Q: What does r²SCAN+SOC give for valence-band holes in H-phase Ti2CS (remark: The undoped crystal's own electrons and holes change the coefficient by 10 μV/K or more up to 10²¹ per cm³ at 300 K, up to 10²¹ at 600 K and up to 10²¹ at 900 K, and the second set's often at heavier doping and lower temperature too. Those values, of which some even have their sign reversed, hang on the overlap, and on giving electrons and holes the same relaxation time. r2SCAN can close a real gap)?
A: The Seebeck coefficient at 600 K (doping 1e+18 per cm³) is -29 μV/K, the Seebeck coefficient at 600 K (doping 1e+19 per cm³) is -29 μV/K, the Seebeck coefficient at 600 K (doping 1e+20 per cm³) is -27 μV/K and the Seebeck coefficient at 600 K (doping 1e+21 per cm³) is -10 μV/K.